At the DFT-PBEsol level, monoclinic manganese mercury chloride (MnHgCl2) (C2/m) shows a maximum distance from Mn to its first-shell neighbors of 2.496 angstrom.
According to DFT-PBEsol, orthorhombic magnesium manganese oxide (Mg3MnO4) (Pmmm) ((010) biaxial strain, ε = -0.8%) has a maximum distance from Mn to its first-shell neighbors of 2.164 angstrom and a strain along the (010) plane normal of 0.645 %.